[HSE06] AuBSe2 [Pna2_1, orthorhombic]: ΔHf = 0.01 eV/atom
[r2SCAN] YHf2N3 [P-3m1], (10-12) surface: r2SCAN-calculated energy of nondissociative adsorption of CH4 = -0.14 eV
[r²SCAN+U] Ca2AlWO6 [P21/c]: RMS atomic displacement (W, a axis, 298 K) = 0.050 angstrom, √⟨u_b²⟩ of W at 298 K = 0.051 angstrom, √⟨u_c²⟩ of W at 298 K = 0.050 angstrom, RMS atomic displacement (O, a axis, 298 K) = 0.074 angstrom, √⟨u_b²⟩ of O at 298 K = 0.078 angstrom, √⟨u_c²⟩ of O at 298 K = 0.075 angstrom
[r²SCAN+U] Fr2VOF4·H2O [C2/c, monoclinic]: size of the H NMR quadrupolar coupling CQ = 0.239 MHz, highest NQR transition frequency for H = 0.188 MHz